Computed values

Crystal  Symmetry  Case  Method  Remark  Result
LiNbO3-type ZnSnO3  R3c, No. 161  -  r2SCAN+rVV10  -  volume 11.2 A^3/atom
zinc-blende GaSb  F-43m  Te on Sb's site next to Zn on Ga's site  HSE06  -  binding energy (Fermi energy at the valence band edge, energy released on pairing) 0.43 eV; binding energy (Fermi energy at mid-gap, energy released on pairing) 0.43 eV; binding energy (Fermi energy at the conduction band edge, energy released on pairing) 0.43 eV; binding energy (neutral pair from neutral constituents, energy released on pairing) 1.18 eV
monoclinic S4 Sn1 Ta1  C2/m, No. 12  -  r2SCAN+rVV10  -  stiffness matrix element C11 43.5 GPa; stiffness matrix element C12 11.6 GPa; stiffness matrix element C13 32.8 GPa; stiffness matrix element C22 117 GPa; stiffness matrix element C23 24.7 GPa; stiffness matrix element C33 97.1 GPa
tetragonal K2 O6 Pa1 Sb1  P4/mmm, No. 123  -  r²SCAN  -  volume 14.5 A^3/atom
monoclinic Br6 Co1 V1  C2/m, No. 12  -  r2SCAN+U+rVV10  -  ΔE to next VB (same spin) 0.01 eV
orthorhombic Cu4 Ir1 Zn1  Cmmm, No. 65  -  r²SCAN  -  shear modulus of elasticity 59.7 GPa; E-modulus 161 GPa; negative ratio of transverse to axial strain 0.35; volumetric mass density 11.6 g cm⁻³; B 183 GPa; universal anisotropy factor AU 2.0
monoclinic Ge2 N3 P1  P2_1, No. 4  -  PBEsol  doubtful: it relaxed to a cell whose proportions differ from the given one's by over 8%  B0 84 GPa
monoclinic Ag1 La1 Sn1 Te3  P2_1/m, No. 11  electrons as charge carriers  HSE06 + spin-orbit coupling  -  thermopower at 900 K for a doping level of 1e+18 cm⁻³ -646 μV/K; thermopower at 900 K for a doping level of 1e+19 cm⁻³ -470 μV/K; thermopower at 900 K for a doping level of 1e+20 cm⁻³ -277 μV/K; thermopower at 900 K for a doping level of 1e+21 cm⁻³ -101 μV/K
monoclinic Ac1 I1 O2 Pb1  P2_1/m, No. 11  -  r2SCAN+rVV10  -  energy above hull (E_hull) 47 meV per atom; atomisation energy per atom 5.15 eV/atom; volumetric mass density 7.31 g cm⁻³; SOC-corrected formation energy -2.271 eV/atom
monoclinic ordered Cs1.5Rb0.5AuP  Pm, No. 6  -  r2SCAN+rVV10  -  energy above hull (E_hull) 5 meV per atom; atomisation energy per atom 2.81 eV/atom; volumetric mass density 5.92 g cm⁻³; SOC-corrected formation energy -0.576 eV/atom
orthorhombic Au2 Ca2 Cu1  Immm, No. 71  -  r²SCAN  -  optical reflectivity R at 450 nm 48 %; optical reflectivity R at 550 nm 64 %; optical reflectivity R at 633 nm 71 %; optical reflectivity R at 650 nm 72 %
tetragonal Ge1 V1 Zn1  P4/nmm, No. 129  -  r²SCAN  -  volume 14.9 A^3/atom